Formula  Space group  Functional  Result
RbCuO2  Cmcm  r²SCAN  unit-cell volume 310.7 Å³; number of atoms in the cell 16
NiTa2  I4/mmm, No. 139  PBEsol  unit-cell volume (Z = 2) 91.14 Å³
sodium yttrium sulfide  P6_3mc, No. 186  HSE06  unit-cell volume (Z = 2) 183.4 Å³; volume per atom 22.92 Å³
ice XI (dihydrogen monoxide)  -  PBE+D3(BJ)  unit-cell volume 231.2 Å³; number of formula units Z 8
1T-niobium(IV) selenide  -  r2SCAN+D3(BJ)  unit-cell volume (Z = 1) 65.59 Å³; volume per atom 21.86 Å³
theta-tantalum(III) nitride  P-6m2, No. 187  BLYP  unit-cell volume 22.55 Å³; number of atoms in the cell 2
SnHf2O6  Immm, No. 71  PBEsol  unit-cell volume 192.7 Å³; number of formula units Z 2
La2RhPdB2N2  P-4m2  SCAN  unit-cell volume 112.4 Å³; number of atoms in the cell 8
AlCo2Ta  P4/mmm, No. 123  PET-OMAD-S (machine-learned potential)  unit-cell volume 49.88 Å³; number of atoms in the cell 4
NaBC  P6_3/mmc, No. 194  r²SCAN  unit-cell volume 56.72 Å³; number of formula units Z 2
Mg6Se2TeS3  P1, No. 1  r²SCAN  unit-cell volume (Z = 1) 305.8 Å³
L12 MnPt3  Pm-3m  SevenNet-0 (machine-learned potential)  unit-cell volume (4 atoms) 60.89 Å³; volume per atom 15.22 Å³
stannite-type copper cadmium tin selenide  -  PBEsol  unit-cell volume (Z = 2) 385.3 Å³; volume per atom 24.08 Å³
calcium dichloride  Fm-3m, No. 225  SCAN  unit-cell volume (Z = 4) 298.0 Å³
GeSSe  P3m1, No. 156  MACE-MPA-0+D3(BJ) (machine-learned potential)  unit-cell volume (Z = 1) 62.96 Å³
Pt5Ta  P-62m, No. 189  PBEsol  unit-cell volume 91.64 Å³; number of atoms in the cell 6
tetragonal diplatinum silicide  -  PBEsol  unit-cell volume 91.74 Å³; number of atoms in the cell 6
Ni3ReLi2O8  R-3m, No. 166  PBE+U  unit-cell volume (hexagonal axes, 42 atoms) 453.6 Å³
Ga4P3As  Cm  PBEsol  unit-cell volume 331.3 Å³; number of atoms in the cell 16; volume per atom 20.71 Å³
Pb4Ti7  R-3m, No. 166  r²SCAN  unit-cell volume (hexagonal axes, Z = 3) 653.7 Å³; volume per atom 19.81 Å³
GaInLu2O6  P-3m1, No. 164  LDA  unit-cell volume (10 atoms) 128.9 Å³; volume per atom 12.89 Å³
K2NiF4-type ZrSr2O4  -  r²SCAN  unit-cell volume 217.3 Å³; number of atoms in the cell 14
Sn2Cd2STe3  P4/mmm, No. 123  PET-OMAD-S (machine-learned potential)  unit-cell volume (8 atoms) 216.3 Å³
Ti3Se5Te  P31m, No. 157  r2SCAN+D3(BJ)  unit-cell volume (Z = 1) 205.5 Å³; volume per atom 22.84 Å³